[r2SCAN+U] Ruddlesden–Popper Sr2FeO3F, V_O[0] center, oxygen-rich environment, lattice site 4f at (x, y, z) = (0.75, 0.25, 0.25): change of net moment = 0.0 μB
[r2SCAN meta-GGA] BaBi2Mo4O16 (C2/c, #15), V_O[0] center, 8f (0.12, 0.42, 0.33), under oxygen-rich growth conditions: change of net moment = 0.0 μB
[r2SCAN+rVV10] HgCdTe2 (P-4m2, #115), V_Te[0] center, under tellurium-rich conditions: change of net moment = 0.0 μB
[r2SCAN meta-GGA] Mg2AsN3 (Cmc21, #36), V_Mg[0] center, under magnesium-rich conditions: change of net moment = 0.0 μB
[r2SCAN meta-GGA] Ca10Al6Ge9 (R-3m), neutral Ge vacancy, site 18h at 0.11 0.89 0.4, Ge-rich: change of net moment = 0.0 μB
[r2SCAN+U] YVF7 (P21/c, #14), v_F[0] center, 4e site (0.04, 0.74, 0.95), under F-rich conditions: change of net moment = 1 μB
[r2SCAN+U] Ba3NiO4 (R-3, #148), V_Ba[0] center, under barium-rich conditions: change of net moment = 2 μB
[r2SCAN meta-GGA] SnS2 (Fd-3m, #227), V_S[0] center, under sulfur-rich conditions: change of net moment = 0.0 μB
[r2SCAN+U] AlMoO(PO4)2 (P4/ncc, #130), V_Al[0] center, under aluminum-rich conditions: change of net moment = 1 μB
[r2SCAN+rVV10] TeSe2 (C2), neutral Te vacancy, Te-rich (remark: ends as Se on Te's site beside a vacancy of Se): change of net moment = 0.0 μB
[r2SCAN+rVV10] chalcopyrite ZnSnAs2, V_Sn[0] center, under tin-rich conditions (remark: ends as As on Sn's site beside a vacancy of As): change of net moment = 0.0 μB
[r2SCAN meta-GGA] Ba5Nb4O15 (P-3m1), neutral Ba vacancy, site 2d at 1/3 2/3 0.57, Ba-rich: change of net moment = 0.0 μB
[r2SCAN+U] alpha-NiMoO4, V_O[0] center, O-rich chemical potentials, position 8j, (x, y, z) = (0.16, 0.34, 0.58): change of net moment = -2 μB
[r2SCAN+U+rVV10] Rb3Mn2Cl7 (I4/mmm, #139), V_Rb[0] center, 4e site (0, 0, 0.18), under Rb-rich conditions: change of net moment = 1 μB